Computed values

With PBEsol, we obtain for Ti2NbCN2 in P3m1 a volume of the conventional unit cell (Z = 1) of 59.44 Å³.
With r2SCAN, we obtain for CsLiSnBr₄Cl₂ in C2 a volume of the conventional unit cell (Z = 2) of 647.3 Å³ and a volume per atom of 35.96 Å³.
Calculations on SnGe5 in Cm with LDA yield a volume of the conventional unit cell (24 atoms) of 565.5 Å³ and a volume per atom of 23.56 Å³.
Calculations on Sb₃AsTe₂ in P3̄m1 with r2SCAN+D4 yield a volume of the conventional unit cell of 1098 Å³ and a number of formula units Z of 6.
With PBE, we obtain for Cu₃N in Pm3̄m a volume of the conventional unit cell of 56.08 Å³, a number of formula units Z of 1 and a volume per atom of 14.02 Å³.
Calculations on FeCu in P4/mmm with MACE-MPA-0 (machine-learned potential) yield a volume of the conventional unit cell of 23.94 Å³, a number of formula units Z of 1 and a volume per atom of 11.97 Å³.
With r2SCAN, we obtain for Ti₂Hg in I4/mmm a volume of the conventional unit cell of 108.3 Å³ and a number of atoms in the cell of 6.
With r2SCAN+U+rVV10, we obtain for V₂BrClF₄ in P2/m a volume of the conventional unit cell of 280.0 Å³ and a number of atoms in the cell of 16.
With LDA, we obtain for In4GaAsSb4 in R-3m a volume of the conventional unit cell (hexagonal axes) of 754.1 Å³ and a number of formula units Z of 3.
With r2SCAN+D4, we obtain for 1T-ZrSe2 in P-3m1 a volume of the conventional unit cell (Z = 1) of 78.18 Å³ and a volume per atom of 26.06 Å³.
Calculations on YNbC₂ in R3̄m with LDA+U yield a volume of the conventional unit cell (hexagonal axes) of 151.9 Å³ and a number of atoms in the cell of 12.
Calculations on LuTaSe₄ in P4̄m2 with PBEsol yield a volume of the conventional unit cell of 138.4 Å³, a number of formula units Z of 1 and a volume per atom of 23.07 Å³.